r2SCAN predicts that ScCoNiGa (space group F-43m) has an elastic stiffness C11 of 213 GPa, an elastic stiffness C12 of 99.0 GPa and an elastic stiffness C44 of 93.0 GPa.
r2SCAN gives CaCu3Se3 (space group R-3) an elastic stiffness C11 of 100 GPa, an elastic stiffness C12 of 44.3 GPa, an elastic stiffness C13 of 33.5 GPa, an elastic stiffness C33 of 85.4 GPa, an elastic stiffness C44 of 17.5 GPa and an elastic stiffness C14 of 0.7 GPa.
r2SCAN+rVV10 gives CH2N6O2 (space group P-1, #2) an elastic stiffness C45 of -1.3 GPa, an elastic stiffness C46 of 1.2 GPa and an elastic stiffness C56 of -0.7 GPa.
r2SCAN+U gives FeSbO2F2 (space group C2/c, #15) an elastic stiffness C46 of -1.2 GPa.
r2SCAN predicts that zirconium tantalum carbide (Zr5TaC6) (space group C2/m, #12) has an elastic stiffness C44 of 196 GPa, an elastic stiffness C55 of 194 GPa, an elastic stiffness C66 of 188 GPa, an elastic stiffness C15 of -9.6 GPa, an elastic stiffness C25 of 10.0 GPa and an elastic stiffness C35 of -0.2 GPa.
r2SCAN+rVV10 predicts that CrPS4 (chromium thiophosphate) (space group P-1, #2) has an elastic stiffness C24 of -4.3 GPa, an elastic stiffness C25 of 0.6 GPa, an elastic stiffness C26 of -1.7 GPa, an elastic stiffness C34 of -3.3 GPa, an elastic stiffness C35 of -2.0 GPa and an elastic stiffness C36 of 0.1 GPa.
r2SCAN predicts that Ba2Pd2Sn intermetallic (space group C2/c, #15) has an elastic stiffness C44 of 16.3 GPa, an elastic stiffness C55 of 22.2 GPa, an elastic stiffness C66 of 18.9 GPa, an elastic stiffness C15 of -3.6 GPa, an elastic stiffness C25 of 2.5 GPa and an elastic stiffness C35 of -2.5 GPa.
r2SCAN+rVV10 predicts that Ga2CrS4 (space group P-1) has an elastic stiffness C24 of -6.1 GPa, an elastic stiffness C25 of -0.6 GPa, an elastic stiffness C26 of -0.2 GPa, an elastic stiffness C34 of -1.0 GPa, an elastic stiffness C35 of 0.2 GPa and an elastic stiffness C36 of 1.0 GPa.
r2SCAN predicts that zinc molybdenum nitride (ZnMoN2) (space group P6_3mc, #186) has an elastic stiffness C11 of 454 GPa, an elastic stiffness C12 of 149 GPa, an elastic stiffness C13 of 111 GPa, an elastic stiffness C33 of 673 GPa and an elastic stiffness C44 of 71.6 GPa.
r2SCAN predicts that lutetium indium oxide (LuInO3) (space group P6_3cm, #185) has an elastic stiffness C11 of 237 GPa, an elastic stiffness C12 of 129 GPa, an elastic stiffness C13 of 120 GPa, an elastic stiffness C33 of 289 GPa and an elastic stiffness C44 of 73.1 GPa.
r2SCAN predicts that BaPb2BrF5 (space group P4/nmm, #129) has an elastic stiffness C11 of 67.8 GPa, an elastic stiffness C12 of 37.8 GPa, an elastic stiffness C13 of 29.7 GPa, an elastic stiffness C33 of 52.3 GPa, an elastic stiffness C44 of 11.5 GPa and an elastic stiffness C66 of 34.8 GPa.
r2SCAN predicts that ScZr2Ni2 intermetallic (space group C2/m, #12) has an elastic stiffness C44 of 43.7 GPa, an elastic stiffness C55 of 33.7 GPa, an elastic stiffness C66 of 18.3 GPa, an elastic stiffness C15 of 19.1 GPa, an elastic stiffness C25 of -1.8 GPa and an elastic stiffness C35 of -5.2 GPa.
r2SCAN predicts that Pd2PtAgAu4 intermetallic (space group P4/mmm, #123) has an elastic stiffness C11 of 195 GPa, an elastic stiffness C12 of 145 GPa, an elastic stiffness C13 of 157 GPa, an elastic stiffness C33 of 192 GPa, an elastic stiffness C44 of 57.9 GPa and an elastic stiffness C66 of 43.2 GPa.
r2SCAN predicts that YCuSbO (space group P4/nmm, #129) has an elastic stiffness C11 of 130 GPa, an elastic stiffness C12 of 77.1 GPa, an elastic stiffness C13 of 54.1 GPa, an elastic stiffness C33 of 112 GPa, an elastic stiffness C44 of 33.3 GPa and an elastic stiffness C66 of 54.2 GPa.
r2SCAN predicts that AgNpO2(SeO3) (silver neptunyl(V) selenite) (space group P-1, #2) has an elastic stiffness C24 of -0.7 GPa, an elastic stiffness C25 of 1.9 GPa, an elastic stiffness C26 of 4.4 GPa, an elastic stiffness C34 of 0.7 GPa, an elastic stiffness C35 of 8.7 GPa and an elastic stiffness C36 of -1.0 GPa.
r2SCAN+rVV10 gives BaAu2GeSe3S (space group P1, #1) an elastic stiffness C24 of -2.2 GPa, an elastic stiffness C25 of -0.2 GPa, an elastic stiffness C26 of 0.5 GPa, an elastic stiffness C34 of -2.1 GPa, an elastic stiffness C35 of -0.3 GPa and an elastic stiffness C36 of -1.8 GPa.